{"compound": "hexagonal PdNiP", "space_group": "P-62m, hexagonal", "method": "PBEsol", "lowest zone-center optical phonon frequency (negative if imaginary) [cm-1]": 93.60}